DFT results

PBEsol run on NbHfY2Si2 (P-4m2), at the lattice parameters of Y2TaNbSi2 finished: ρ × λ parallel to the c axis = 26.09 10⁻¹⁶ Ω m²
r2SCAN run on PdAmH3 (Pm-3m) (remark: One compound that might be among its lowest competing phases, Am10Pd21 (structure by analogy, space group C2/m, with 62 atoms in its primitive cell), went uncalculated, so the energy above the hull may be too low) finished: E above hull = 0.0 meV per atom